Calculated properties

Zn2Si (Fm-3m) | DFT (PBEsol) | cell volume: 196.7 Å³ | number of formula units Z: 4
full-Heusler LiPd2Ge | AM05 | unit cell volume: 214.1 Å³ | number of formula units Z: 4
NbTiCSi (R3m) | DFT (PBEsol) | unit cell volume (hexagonal axes, 12 atoms): 159.7 Å³ | volume per atom: 13.31 Å³
Hf3Pd12Hg (P4/mmm) | DFT (r2SCAN) | conventional cell volume: 254.4 Å³ | number of formula units Z: 1
AlTaO4 (Cmmm) | DFT (r2SCAN) | unit cell volume (12 atoms): 123.8 Å³
PdPtSi4 (Fdd2) | GAM (remark: doubtful: it relaxed to a cell whose proportions differ from the given one's by over 8%) | unit cell volume (Z = 8): 731.8 Å³
Al12Pb (I4/mmm) | DFT (r2SCAN) | conventional cell volume: 460.7 Å³ | number of formula units Z: 2
Zr2TiPdSi4 (Pm) | DFT (PBEsol) | volume of the unit cell: 128.7 Å³ | number of formula units Z: 1
Co2TaIn (Fm-3m) | DFT (r2SCAN) | unit-cell volume: 229.6 Å³ | number of formula units Z: 4 | volume per atom: 14.35 Å³
PtSnSe4 (C2/m) | HSE06+D3(BJ) | unit cell volume (Z = 2): 268.7 Å³
MoNbSe4 (Pmma) | r2SCAN+D3(BJ) | unit cell volume (12 atoms): 254.7 Å³
Sr3SnCl8 (I4/mmm) | r2SCAN+rVV10 | unit cell volume: 664.8 Å³ | number of atoms in the cell: 24
NiRu7 (Fm-3m) | DFT (PBEsol) | cell volume (Z = 4): 417.3 Å³
Cs2Na2SnSi11As10P2 (Pm) | DFT (r2SCAN) | conventional cell volume: 780.9 Å³ | number of formula units Z: 1
TcSi2 (I4/mmm) | DFT (r2SCAN) | volume of the conventional unit cell: 77.40 Å³ | number of formula units Z: 2
MoP2Se2 (P6_3/mmc) | r2SCAN+D4 | volume of the conventional unit cell (10 atoms): 208.4 Å³ | volume per atom: 20.84 Å³
Na3Mn(CO3)As (P21) | DFT (r2SCAN) | unit-cell volume: 277.9 Å³ | number of atoms in the cell: 18 | volume per atom: 15.44 Å³
ordered Mg0.5Hg0.5Se (R3m) | DFT (PBE) | unit cell volume (hexagonal axes): 345.3 Å³ | number of atoms in the cell: 12
Ga4NPAs2 (P-4m2) | PET-OMAD-S (machine-learned potential) | conventional cell volume: 149.9 Å³ | number of formula units Z: 1
Mg2AlTaO6 (Fm-3m) | SevenNet-0 (machine-learned potential) | conventional cell volume (Z = 4): 444.5 Å³
Cs2CdGe3S8 (P2_12_12_1) | DFT (PBE) | cell volume (56 atoms): 1793 Å³
AuF2 (Cmce) | DFT (LDA) | cell volume: 170.6 Å³ | number of formula units Z: 4
CoMg2Zn2O5 (Imm2) | rigid-ion Morse (force field) | volume of the unit cell: 186.8 Å³ | number of atoms in the cell: 20 | volume per atom: 9.338 Å³
CaScSi2 (Amm2) | DFT (r2SCAN) | unit cell volume (Z = 2): 165.4 Å³ | volume per atom: 20.67 Å³